[GGA-PBEsol] cubic antiperovskite Ca3GeO (Pm-3m, no. 221), under 1 GPa: reflectance (589 nm) = 37.92 %, index of refraction at 589 nm = 3.308, optical extinction coefficient at a wavelength of 589 nm = 1.660, index of refraction at 193 nm = 1.192, optical extinction coefficient at a wavelength of 193 nm = 1.487
[HSE] BaGa2SiS6 (P1, no. 1): electronic dielectric constant = 4.93, RI = 2.22, refractive index anisotropy (Δn) = 0.057, R (below E_g) = 0.144, electronic polarisability = 31.5 Å³ per formula unit
[r2SCAN+rVV10] K3Ce2HgS6 (C2/m, no. 12): Ce 5d projected DOS at the Fermi level (states/eV per Ce atom) = 0.005, Ce 4f projected DOS at the Fermi level (states/eV per Ce atom) = 5.34, Hg 5d projected DOS at the Fermi level (states/eV per Hg atom) = 0.001, S 3p projected DOS at the Fermi level (states/eV per S atom) = 0.005
[r²SCAN] K3TlPd3O8 (C2/m, no. 12): Pd 4d orbital occupancy per atom = 8.1, band center ε_4d − E_VBM of occupied Pd states = -3.57 eV, O 2p orbital occupancy per atom = 4.9, band center ε_2p − E_VBM of occupied O states = -3.50 eV
[r2SCAN+U] Li4GaCr3O8 (P2/m, no. 10): bulk modulus K = 139 GPa
[r2SCAN+U] LaCu3Ni4O12 (Im-3, no. 204): Ni quadrupolar asymmetry parameter η_Q = 0.00, absolute value of the nuclear quadrupole coupling constant of nickel = 5.21 MHz, highest nuclear quadrupole resonance frequency of nickel = 2.60 MHz, electric field gradient (EFG) V_zz at oxygen nuclei = -14.2 ×10²¹ V/m², O quadrupolar asymmetry parameter η_Q = 0.11, absolute value of the nuclear quadrupole coupling constant of oxygen = 8.82 MHz
[r2SCAN+rVV10] YMnTe3 (P21/m): DOS at E_F with SOC = 0.34 per eV per atom
[HISS] Rb3LuF6 (C2/m, no. 12), chlorine dopant on a fluorine site (ClF) (3-fold site), 1/18 substitution: theoretical widest band gap in the vicinity of the Fermi level = 7.755 eV, theoretical electronic gap between occupied and empty levels = 7.755 eV